Computed values

1. NiPt (space group R-3m, no. 166), (10-11) face, terminated by half a layer of Ni over Pt: r2SCAN m_loc of the uppermost Ni sites 1.12 Bohr magnetons
2. delta′-SrSiO3: r2SCAN κ_lat along the a axis at room temperature from the phonon Boltzmann equation in r2SCAN 2.36 W/mK, lattice contribution to the thermal conductivity along b at room temperature (Boltzmann transport, r2SCAN meta-GGA) 2.23 W/mK, κL along c at room temperature (r2SCAN-BTE) 2.26 W/mK, thermal-conductivity-weighted median phonon mean free path at room temperature from r2SCAN BTE calculations 24.1 nm, average LTC at room temperature excluding isotope scattering, from r2SCAN Boltzmann transport calculations 2.21 W/mK, Γ_4ph/Γ_total of heat-carrying phonons at room temperature (r2SCAN, BTE) 12.0 %
3. KLi2SbS4 (space group I-42m, no. 121), +1.5% shear strain between [110] and [001]: r2SCAN lowest zone-center optical phonon frequency (negative if imaginary) 89.33 cm^-1, mean clamped-ion dielectric constant 4.118, long-wavelength index of refraction (isotropic average) 2.029
4. tetragonal AlInP2(001) [zincblende (100)] with a cubic KMgF3(100) overlayer: r2SCAN+rVV10 with HSE06 band edges VBO (KMgF3 − AlInP2) -4.14 eV, CBO (KMgF3 − AlInP2) 3.47 eV
5. ordered CdSn0.5Ge0.5P2 (space group I-4, no. 82): r2SCAN+rVV10 formation enthalpy -0.16 eV atom⁻¹
6. AgPb2HCl6 (space group P2_1/c, no. 14): r2SCAN+rVV10 absolute value of the nuclear quadrupole coupling constant of hydrogen 0.037 MHz, highest zero-field quadrupole resonance frequency of the H nuclei 0.030 MHz
7. TiRhPdCu (space group Pmmm, no. 47): r2SCAN bulk modulus B0 204 GPa
8. Ti2Ta2Cr (space group P-1, no. 2): HSE12s mean atomic volume 16.3 Å^3/atom
9. SrY4Ag5 (space group P4/mmm, no. 123): r2SCAN mean atomic volume 24.8 Å^3/atom
10. Hf5OsGe3 (space group P6_3/mcm, no. 193), gap: HSE06, wavelength: 365, period: 100, width: 30, height: 150: PBEsol, with independent particles real part of the film's complex refractive index at 365 nm 2.90, imaginary part of the film's refractive index at 365 nm 2.76
11. Ag2ZnSiO4 (space group Pc), -3% biaxial strain in the (001) plane: PBEsol E_strain 7.501 meV atom⁻¹, average in-plane stress (σxx + σyy)/2 (tensile > 0) -3.032 GPa
12. C8H5ClN2O (space group P2_1/c, no. 14): r2SCAN+rVV10 VB1–VB2 splitting 0.00 eV
13. Mg2InAsN4 (space group Pmn21), temperature: 300, mass of: As, mass: 121.8: Boltzmann equation in the hybrid HSE06, with As's mass set to 121.8 relative coherence contribution to the lattice thermal conductivity at room temperature (BTE, HSE06, mass of one element modified) 0.32 %, HSE06-BTE ratio of four-phonon to total scattering for heat-conducting modes at room temperature, with the mass of one atomic species altered 2.4 %, MFP above which phonons carry half of the heat at room temperature (HSE06 Boltzmann transport, mass of one element altered) 345.0 nm, lattice thermal conductivity along the a axis at room temperature from the Boltzmann transport equation using HSE06, with the mass of one element altered 47.89 W/mK, lattice thermal conductivity along the b axis at room temperature from the Boltzmann transport equation in HSE06 with the atomic mass of one element changed 31.71 W/mK, lattice thermal conductivity along the c axis at room temperature (BTE, HSE06) with the atomic mass of one element altered 44.51 W/mK
14. LaPt2Sb2 (space group P21/m): r2SCAN (remark: metallic, and in good metals electrons carry most of the heat) bulk/shear modulus ratio 3.76, compressional wave velocity 3.73 km/s, speed of sound (transverse waves) 1.65 km/s, average acoustic velocity 1.87 km/s, θD 195 K, κL,min 0.48 W/mK
15. BaAlUO5 (space group C2/c, no. 15): r2SCAN+U total magnetic moment per atom 0.00 μ_B/atom
16. wurtzite-stannite Cu2CdGeS4 (space group Pmn21): PBE+D3 formation enthalpy -0.42 eV atom⁻¹
17. CdCl2-type MgCl2, +3.6% shear strain between [1-100] and [11-20]: HSE06+D3 lowest zone-center optical phonon frequency (negative if imaginary) 152.3 cm^-1
18. Ag2InS3 (space group Fdd2, no. 43): r2SCAN Ag–S nearest-neighbor distance 2.46 Å, In–S nearest-neighbor distance 2.46 Å
19. Sc2GaN3 (space group P-3m1), -1% biaxial strain in the (0001) plane: r2SCAN out-of-plane strain ε⊥ for the (0001) orientation 0.448 %
20. Ni6PtSb (space group P-6m2): r2SCAN Ni 3d projected DOS at the Fermi level (states/eV per Ni atom) 1.52, Pt 5d projected DOS at the Fermi level (states/eV per Pt atom) 0.90, Sb 5s projected DOS at the Fermi level (states/eV per Sb atom) 0.069, Sb 5p projected DOS at the Fermi level (states/eV per Sb atom) 0.31
21. CaNiF6 (space group R-3): r2SCAN+U vibrational free energy at 50 K 59 meV atom⁻¹, vibrational free energy at 100 K 56 meV atom⁻¹, vibrational free energy at 200 K 44 meV atom⁻¹, vibrational free energy at 298 K 24 meV atom⁻¹, vibrational free energy at 600 K -75 meV atom⁻¹, vibrational free energy at 1000 K -262 meV atom⁻¹
22. Sc2Cu2P3 (space group C2/m, no. 12): r2SCAN bulk modulus B0 110 GPa
23. SnSbTeSe2 (space group P2_1/m, no. 11): r2SCAN+rVV10 Se 4p projected DOS at the Fermi level (states/eV per Se atom) 0.33
24. RbLiUBr5 (space group C2/c, no. 15): r2SCAN+U average net Bader charge per Rb atom 0.88 e, average net Bader charge per Li atom 0.90 e, average net Bader charge per U atom 2.04 e, average net Bader charge per Br atom -0.76 e
25. MgZnCoF6 (space group P-31c, no. 163): r2SCAN+U magnetic ordering (Curie) temperature 0.29 K, magnetic transition temperature from mean-field theory (MFT) 0.36 K, Curie–Weiss temperature 0.36 K, spin-wave bandwidth 0.084 meV, magnon stiffness constant D 0.29 meV Å², exchange stiffness A 0.00 pJ/m
26. Ca2Pd3Bi5 (space group Cmc2_1, no. 36): r2SCAN+rVV10 Pd–Bi nearest-neighbor distance 2.74 Å, Ca–Pd nearest-neighbor distance 3.03 Å, Ca–Bi nearest-neighbor distance 3.28 Å
27. hexagonal La2O3 (space group P-3m1, no. 164), Sr at the La position paired with N at the O position: PBE0 (remark: N_O(+4) may not be converged) association energy for N(O)^+4 + Sr(La)^-1 -> (N(O)–Sr(La))^+3 (isolated defects minus complex) 0.85 eV
28. Ni2Zn3Ge (space group Fd-3m, no. 227): r2SCAN shear modulus 53.6 GPa, Young's modulus 143 GPa, transverse contraction ratio 0.33, ρ 8.25 g cm⁻³, bulk modulus (K) 141 GPa, universal anisotropy factor AU 0.15 [lab value: density = 7.96 g/cm³ (Ni2SiZn3 type, X-ray density, X-ray diffraction)]
29. Sr2RhAl3 (space group P6_3/mmc, no. 194): r2SCAN reflectance at 450 nm 50 %, reflectance at 550 nm 52 %, reflectance at 633 nm 49 %, reflectance at 650 nm 50 %
30. LiSi2P3 (space group Imm2, no. 44): r2SCAN (remark: without LO-TO splitting) top zone-centre optical mode 526 cm^-1
31. SrPt5Au7 (space group Imm2, no. 44): r2SCAN reflectance at 450 nm 51 %, reflectance at 550 nm 55 %, reflectance at 633 nm 59 %, reflectance at 650 nm 60 %
32. Tl2PbBe2F8 (space group R-3m, no. 166): r2SCAN+rVV10 me* (∥ ab) 0.79 m0, c-axis electron effective mass 6.6 m0